DFT results

SCAN0 predicts that InAl2N3 (space group P3m1) has a cell volume of 141.7 Å³, a number of atoms in the cell of 12 and a volume per atom of 11.81 Å³.
r2SCAN+D3(BJ) predicts that NaHSe (space group P21/m) has a cell volume (6 atoms) of 111.8 Å³ and a volume per atom of 18.63 Å³.
r2SCAN gives Ag2HgSnS4 (space group I-42m) a cell volume (Z = 2) of 395.5 Å³ and a volume per atom of 24.72 Å³.
PBEsol predicts that LaTeF (space group P63/mmc) has a cell volume of 140.2 Å³ and a number of atoms in the cell of 6.
MACE-MPA-0 (machine-learned potential) gives Hg3SiO5 (space group P4/nmm) a cell volume of 260.1 Å³ and a number of atoms in the cell of 18.
r2SCAN predicts that Ni4Ga3Te (space group R3m) has a cell volume (hexagonal axes, Z = 3) of 344.9 Å³ and a volume per atom of 14.37 Å³.
PBE0 gives InAl(PO4)2 (space group C2/m) a cell volume of 261.6 Å³, a number of formula units Z of 2 and a volume per atom of 10.90 Å³.
LAK predicts that Sc2InAlN4 (space group Cmmm) has a cell volume of 179.3 Å³ and a number of formula units Z of 2.
optPBE-vdW gives NiSnGe (space group F-43m) a cell volume of 224.5 Å³, a number of atoms in the cell of 12 and a volume per atom of 18.71 Å³.
r2SCAN+U gives Tl2NiCl3F (space group Immm) a cell volume of 331.0 Å³ and a number of atoms in the cell of 14.
r2SCAN gives Cu7P12S9Br7 (space group P63mc) a cell volume of 1596 Å³ and a number of atoms in the cell of 70.
SCAN predicts that CrB (space group Cmcm) has a cell volume (8 atoms) of 65.34 Å³.
r2SCAN+D3(BJ) predicts that Sn2TiS3Se3 (space group P3m1) has a cell volume of 210.0 Å³, a number of formula units Z of 1 and a volume per atom of 23.33 Å³.
rVV10 predicts that NbSn2Te3SSe2 (space group Cm) has a cell volume (18 atoms) of 533.0 Å³ and a volume per atom of 29.61 Å³.
PET-OMAD-S (machine-learned potential) predicts that NiCu2Hg (space group P4/mmm) has a cell volume of 52.36 Å³ and a number of atoms in the cell of 4.
PBE gives rock salt MgSe (space group Fm-3m) a cell volume (8 atoms) of 166.8 Å³ and a volume per atom of 20.85 Å³.